Calculated properties

Ir3Co, (100) film, about 8 Å thick, with Rh for the outermost Co by PBEsol+DMFT => electronic heat capacity coefficient γ 23.476 mJ/(mol K²)
ScTi₄In₅ (P4/mmm), (110)-oriented surface, thickness t = 8.5 Å by PBEsol+DMFT => electronic heat capacity coefficient γ 52.51 mJ/(mol K²)
Zr2VAl3 (R-3m), -1.2% uniaxial strain along [0001] by PBEsol+DMFT => electronic heat capacity coefficient γ 25.578 mJ/(mol K²)
HfTi2Ga (Pmmm) by PBEsol+DMFT => electronic heat capacity coefficient γ 12.908 mJ/(mol K²)
MnGa₂Al₆ (P6̄2c) by PBEsol+DMFT => electronic heat capacity coefficient γ 7.164 mJ/(mol K²)
Hf₂Ir₂CoNiAl₂ (P4̄m2), +2% [100] uniaxial strain, lateral dimensions fixed by PBEsol+DMFT => electronic heat capacity coefficient γ 23.840 mJ/(mol K²)
W3VC4 (Pmm2) by PBEsol+DMFT => electronic heat capacity coefficient γ 8.536 mJ/(mol K²)
ScZrRu2 (Fm-3m) by PBEsol+DMFT => electronic heat capacity coefficient γ 3.796 mJ/(mol K²)